At the r²SCAN+U level, NaNdFeWO6 [P21] shows a mass density of 6.89 g cm⁻³ and a formation energy with respect to competing phases of -14 meV per atom.